W₂Ga₄Ge [P4/mbm, no. 127] | r²SCAN+rVV10 | mass density: 10.76 g/cm³ | energy relative to the most stable decomposition products: 194 meV/atom | cohesive energy: 4.57 eV atom⁻¹ | electronic density of states at the Fermi level N(EF): 0.38 per eV per atom
BaAu2Sn [P63/mmc] | r2SCAN meta-GGA | mass density: 9.67 g/cm³ | energy relative to the most stable decomposition products: 96 meV/atom | cohesive energy: 3.65 eV atom⁻¹ | electronic density of states at the Fermi level N(EF): 0.40 per eV per atom